DFT results

cotunnite-type tin(II) chloride, on the r2SCAN+rVV10 structure
functional: r²SCAN0
calculated direct gap E_g^dir: 5.11 eV
observed: band gap = 3.9 eV

BaLaSb2Se6 (P21/c)
functional: hybrid DFT (HSE06)
calculated direct gap E_g^dir: 1.60 eV
bandgap calculated with spin–orbit coupling (SOC): 1.05 eV
calculated smallest direct gap including spin–orbit coupling (SOC): 1.56 eV

Ba2BrEuO3 (P4/nmm, no. 129)
functional: DFT (r2SCAN)
calculated direct gap E_g^dir: 0.65 eV

Ga2O5Se (P21/c, no. 14)
functional: r²SCAN+rVV10
calculated direct gap E_g^dir: 4.40 eV